Simulation summary

DFT (r2SCAN) gives HfCr5Ga2 (#115) a volume of the conventional unit cell (Z = 1) of 105.3 Å³ and a volume per atom of 13.16 Å³. DFT (r2SCAN) predicts that Mn4FeCo3 (Immm) has a volume of the unit cell (Z = 2) of 193.4 Å³.